Within DFT-r2SCAN, HfRe2O9 in P-4m2 is found to have a total (electronic + ionic) dielectric constant of 9.7.

Within DFT-r2SCAN, K2Ge(IO3)6 in P3 is found to have a total (electronic + ionic) dielectric constant of 6.1.

Within DFT-r2SCAN, RbBa2Nb3O10 in P4/mmm, No. 123 is found to have a total (electronic + ionic) dielectric constant of 100.5.

ordered Mg0.5Zn0.5Br2 in P2/m, No. 10 (on the lattice of MgZnCl4) was studied in PBE+D3(BJ), where its total (electronic + ionic) dielectric constant equals 8.0.